Simulation summary

Compound & Space group & Method & Result \\
\hline
FeAuSn2 & No. 164 & DFT (r2SCAN) & unscreened Drude plasma frequency ħω_p 5.29 eV; lowest bulk plasmon energy 14.05 eV; localised surface plasmon Q factor (−ε1/ε2) for 633 nm light 0.33; absorptance averaged over the solar spectrum in the opaque limit 33 %; visible light transmittance of a 10 nm film 17 %; average interband ε₂ between 800 and 2500 nm 43 \\
PrCrB4 & Pbam & DFT (r2SCAN) & mean Pr Bader volume 16.5 Å^3; mean Cr Bader volume 10.0 Å^3; mean B Bader volume 9.5 Å^3 \\